DFT results

1. Ba6P2SBr2 in C2/m: r2SCAN+rVV10 E_above_hull 26 meV/atom, E_coh 4.17 eV/atom, D(EF) 0.43 per eV per atom, γ_bare 11.2 mJ/(mol K²), ρ_calc 4.21 g/cm3
2. Mo3As in No. 223: PBEsol+DMFT linear specific heat coefficient γ 5.700 mJ/(mol K²)
3. YAuIn in No. 189: r²SCAN E_above_hull 0.0 meV/atom, E_coh 4.18 eV/atom, D(EF) 0.34 per eV per atom, γ_bare 2.37 mJ/(mol K²), ρ_calc 9.74 g/cm3, formation enthalpy with spin-orbit coupling -0.898 eV/atom
4. SrYPt2P2 in No. 164: r²SCAN E_above_hull 0.0 meV/atom, E_coh 5.41 eV/atom, D(EF) 0.18 per eV per atom, γ_bare 2.52 mJ/(mol K²), ρ_calc 8.50 g/cm3, formation enthalpy with spin-orbit coupling -1.383 eV/atom
5. Sm2Be2GeO7 in No. 113: r²SCAN phonon entropy at 50 K 11 J/(mol K), phonon entropy at 100 K 44 J/(mol K), phonon entropy at 200 K 124 J/(mol K), phonon entropy at 298 K 197 J/(mol K), phonon entropy at 600 K 365 J/(mol K), phonon entropy at 1000 K 506 J/(mol K)
6. Ni2AuPb in No. 225: GGA-PBEsol wavenumber of the lowest-lying optical phonon at the Brillouin zone centre (negative if imaginary) 116.6 1/cm, directionally averaged linear coefficient of thermal expansion (CTE) at 300 K 18.38 10⁻⁶/K, Grüneisen parameter at 300 K 3.029, Cp (300 K) 103.72 J/(mol K), entropy at 298.15 K 177.08 J/(mol K)
7. Hf3Te2 in No. 139: r2SCAN+rVV10, quasi-harmonic to first order, at constant pressure, with the electrons' part, if any r2SCAN-calculated heat capacity Cp at 300 K 123.5 J/(mol K)
8. (0 0 1) Hf4TiC2N3 surface in No. 71, t_film = 7.9 Å: PBEsol+DMFT linear specific heat coefficient γ 10.32 mJ/(mol K²)
9. Y2Pd12As7 in P-3: r²SCAN E_above_hull 10 meV/atom, E_coh 4.33 eV/atom, D(EF) 0.49 per eV per atom, γ_bare 24.4 mJ/(mol K²), ρ_calc 9.28 g/cm3
10. MoCo5 in No. 65: PBEsol+DMFT linear specific heat coefficient γ 49.470 mJ/(mol K²)
11. Al3Te3I in Pnma: r2SCAN+rVV10 phonon entropy at 50 K 51.1 J/(mol K), phonon entropy at 100 K 112.7 J/(mol K), phonon entropy at 200 K 203.7 J/(mol K), phonon entropy at 298 K 265.3 J/(mol K), phonon entropy at 600 K 382.2 J/(mol K), phonon entropy at 1000 K 470.4 J/(mol K)
12. SbTe in No. 164: r2SCAN+rVV10 CV at 50 K 29.4 J/(mol K), CV at 100 K 42.8 J/(mol K), CV at 200 K 48.0 J/(mol K), CV at 298 K 49.0 J/(mol K), CV at 600 K 49.6 J/(mol K), CV at 1000 K 49.8 J/(mol K)
13. Pt4CuZn8 in No. 25: r²SCAN E_above_hull 77 meV/atom, E_coh 3.35 eV/atom, D(EF) 0.23 per eV per atom, γ_bare 7.0 mJ/(mol K²), ρ_calc 12.14 g/cm3, formation enthalpy with spin-orbit coupling -0.380 eV/atom
14. TaTi3Pt2Al6 in No. 156: PBEsol+DMFT linear specific heat coefficient γ 32.47 mJ/(mol K²)
15. HfNb3O8 in No. 166, (0001) in-plane biaxial strain of +2%: PBEsol+DMFT (remark: doubtful: the run may have ended in a false, metastable or unconverged electronic or spin state) linear specific heat coefficient γ 36.41 mJ/(mol K²)
16. Y6GeP2Se3 in No. 12: r²SCAN E_above_hull 1 meV/atom, E_coh 5.49 eV/atom, D(EF) 0.29 per eV per atom, γ_bare 8.3 mJ/(mol K²), ρ_calc 5.23 g/cm3
17. cubic quadruple perovskite CaMn7O12: r2SCAN+U phonon entropy at 50 K 16 J/(mol K), phonon entropy at 100 K 76 J/(mol K), phonon entropy at 200 K 232 J/(mol K), phonon entropy at 298 K 372 J/(mol K), phonon entropy at 600 K 676 J/(mol K), phonon entropy at 1000 K 922 J/(mol K)
18. Ca2ScAlS5 in No. 36: r²SCAN CV at 50 K 39.6 J/(mol K), CV at 100 K 110.7 J/(mol K), CV at 200 K 178.2 J/(mol K), CV at 298 K 200.7 J/(mol K), CV at 600 K 217.8 J/(mol K), CV at 1000 K 222.3 J/(mol K)
19. K2ZrO3 in No. 62: r²SCAN CV at 50 K 33.0 J/(mol K), CV at 100 K 71.4 J/(mol K), CV at 200 K 108.6 J/(mol K), CV at 298 K 126.0 J/(mol K), CV at 600 K 142.2 J/(mol K), CV at 1000 K 147.0 J/(mol K)
20. Ta4Nb2In3C3 in C2/c: r²SCAN E_above_hull 35 meV/atom, E_coh 6.72 eV/atom, D(EF) 0.41 per eV per atom, γ_bare 11.5 mJ/(mol K²), ρ_calc 11.43 g/cm3, formation enthalpy with spin-orbit coupling -0.492 eV/atom
21. WAlB4 in No. 71: r²SCAN E_above_hull 113 meV/atom, E_coh 6.17 eV/atom, D(EF) 0.31 per eV per atom, γ_bare 4.38 mJ/(mol K²), ρ_calc 8.22 g/cm3, formation enthalpy with spin-orbit coupling -0.101 eV/atom
22. Ti6Si2BC in C2/m, -1% biaxial strain in the (001) plane: PBEsol+DMFT linear specific heat coefficient γ 18.71 mJ/(mol K²)
23. zinc blende Si0.5Ge0.5 in No. 216, under an applied pressure of 6 GPa: r²SCAN directionally averaged linear coefficient of thermal expansion (CTE) at 300 K 2.614 10⁻⁶/K, Grüneisen parameter at 300 K 0.496, Cp (300 K) 20.97 J/(mol K), entropy at 298.15 K 23.79 J/(mol K)
24. Sc2NbC2 in No. 15: r²SCAN E_above_hull 28 meV/atom, E_coh 6.63 eV/atom, D(EF) 0.35 per eV per atom, γ_bare 4.15 mJ/(mol K²), ρ_calc 4.68 g/cm3